Simulation summary

Fe6OF11 in #8 was studied in r²SCAN+U shifted to the HSE06 gap, where its calculated absorption edge offset above Eg equals 0.16 eV, its direct absorption onset at α = 10 μm⁻¹ equals 3.39 eV, its α_dir(589 nm) equals 0.0059 per μm and its ideal solar cell efficiency for a 0.5 μm thick absorber with direct absorption only equals 7.7 %.

Hf2ZrNi4P4 in Pm was studied in r2SCAN meta-GGA, where its real part of the dielectric function at 633 nm equals 6.5 and its Im(ε) at 633 nm equals 20.

P3-NaVS2 was studied in r2SCAN meta-GGA, where its vibrational free energy at 50 K equals 39 meV atom⁻¹, its vibrational free energy at 100 K equals 37 meV atom⁻¹, its vibrational free energy at 200 K equals 23 meV atom⁻¹, its vibrational free energy at 298 K equals -1 meV atom⁻¹, its vibrational free energy at 600 K equals -117 meV atom⁻¹ and its vibrational free energy at 1000 K equals -329 meV atom⁻¹.

Li4AlRuO6 in #5 was studied in r2SCAN meta-GGA, where its Weiss temperature θW equals -91 K.

Within r2SCAN meta-GGA, GeSi7 in #8 is found to have a hole effective mass mh* harmonically averaged over directions of 0.206 mₑ.

VCrMnSi in #216 was studied in r2SCAN meta-GGA, where its d ln M/d ln V equals 1.80 and its inverse volume compressibility equals 213 GPa.

Sr4Al6WO16 in #217 was studied in DD-RSH-CAM with spin-orbit coupling, where its calculated smallest vertical gap relative to the band gap Eg, both from DD-RSH-CAM equals 0.00 eV.

RbNaNi2Rh2AlSi3 in P4mm was studied in r²SCAN+rVV10, where its heat of formation equals -0.45 eV/atom.